We ran r²SCAN on B2 LiMg [No. 221] and found that its real permittivity ε′ at 633 nm is -19 and its imaginary part of the relative permittivity at 633 nm is 20.